First-principles data

Task: estimate the r²SCAN result for Na5CaTaP4 (sodium calcium tantalum phosphide) (#9).
Answer: average volume per atom 24.0 Å3/atom

Task: estimate the r²SCAN result for BaPd2S3 (barium palladium sulfide) (#92).
Answer: pressure derivative of the band gap 36.2 meV/GPa, calculated ∂Eg/∂(ln V) -2.07 eV and modulus of hydrostatic compression 57.2 GPa

Q: What does r²SCAN+rVV10 give for the cubic Yb(100)/fcc Au(100) interface, coincidence cell 2?
A: The work per unit area to separate the interface into two free surfaces is 4.39 J m-2, the shortest interatomic distance across the interface is 2.78 Å and the work function of Yb minus that of Au is -2.52 eV.

Task: estimate the r²SCAN result for Pd2CuZn9 intermetallic (#2).
Answer: stiffness coefficient c11 172 GPa, stiffness coefficient c12 82.3 GPa, stiffness coefficient c13 85.5 GPa, stiffness coefficient c22 153 GPa, stiffness coefficient c23 110 GPa and stiffness coefficient c33 159 GPa

Q: What does r²SCAN+rVV10 give for the hexagonal MoN(10-10)/cation-ordered rock-salt Li3NbO4(100) interface?
A: The shortest interatomic distance across the interface is 1.91 Å and the interfacial dipole energy is 1.54 eV.

Q: What does r²SCAN+rVV10 give for Cs2PdH2 (Pnnm)?
A: The mean Bader charge on cesium atoms is 0.75 e, the mean Bader charge on palladium atoms is -0.57 e and the mean Bader charge on hydrogen atoms is -0.46 e.

Task: estimate the r²SCAN result for BaPt4B (barium platinum boride) (#62).
Answer: average Bader volume per Ba atom 22.0 Å^3, average Bader volume per Pt atom 19.2 Å^3 and average Bader volume per B atom 6.1 Å^3

Task: estimate the r²SCAN+rVV10 with HSE06 band edges result for Fm-3m Al(100) on P4/nmm LaCuOS(001) (remark: this method failed a lab check: a barrier's change between two metals on one substrate).
Answer: n-SBH 1.85 eV and p-SBH 1.01 eV